Computed values

When HfMoGe (space group Pnma, No. 62) (+1.5% uniaxial strain along [010], other dimensions held) is calculated with SevenNet-l3i5 (machine-learned potential), the energy relative to the unstrained cell is 2.298 meV/atom and the uniaxial stress, positive in tension is 2.786 GPa.

We ran r²SCAN on HfTiSi2O8 (space group C222, No. 21) (-0.75% uniaxial strain along [010]) and found that its energy relative to the unstrained cell is 0.419 meV/atom and its uniaxial stress, positive in tension is -1.681 GPa.

When Rb2LiAsF6 (space group Fm-3m, No. 225) (-1.2% uniaxial strain along [001]) is calculated with r²SCAN+D3(BJ), the energy relative to the unstrained cell is 0.609 meV/atom and the uniaxial stress, positive in tension is -0.648 GPa.

We ran LDA on paratellurite (TeO2) (+2% uniaxial strain along [001]) and found that its energy relative to the unstrained cell is 2.026 meV/atom and its uniaxial stress, positive in tension is 2.561 GPa.

We ran WC on TaNO (space group C2/m) (-1.5% uniaxial strain along [001]) and found that its energy relative to the unstrained cell is 2.626 meV/atom and its uniaxial stress, positive in tension is -4.128 GPa.

We ran SevenNet-l3i5 (machine-learned potential) on Fe5PtPd3Ni (space group P4mm) (-1% biaxial strain in the (100) plane) and found that its energy relative to the unstrained cell is 1.965 meV/atom and its mean in-plane stress, positive in tension is -2.268 GPa.

We ran LDA on RbIn4I5 (space group I4/m, No. 87) (+2.25% biaxial strain in the (001) plane, other dimensions held) and found that its energy relative to the unstrained cell is 6.225 meV/atom and its mean in-plane stress, positive in tension is 1.072 GPa.

We ran r²SCAN on Mg2Mo4NiRh5 (space group I4/mmm, No. 139) (-1% biaxial strain in the (001) plane) (remark: doubtful) and found that its energy relative to the unstrained cell is 3.308 meV/atom.

We ran r²SCAN on Cd2HgSe3 (space group Cc, No. 9) (+1.5% biaxial strain in the (001) plane) and found that its energy relative to the unstrained cell is 3.382 meV/atom and its mean in-plane stress, positive in tension is 1.228 GPa.

We ran mBEEF on α-PbO2-type TiO2 (+2.4% uniaxial strain along [010], other dimensions held) and found that its energy relative to the unstrained cell is 5.046 meV/atom and its uniaxial stress, positive in tension is 7.079 GPa.

We ran r²SCAN on Ga4BAs5 (space group R3m) (-1% uniaxial strain along [11-20]) and found that its energy relative to the unstrained cell is 0.846 meV/atom and its uniaxial stress, positive in tension is -1.303 GPa.

When hexagonal diamond Si (-1.2% biaxial strain in the (11-20) plane) is calculated with PBEsol, the energy relative to the unstrained cell is 3.900 meV/atom and the mean in-plane stress, positive in tension is -2.616 GPa.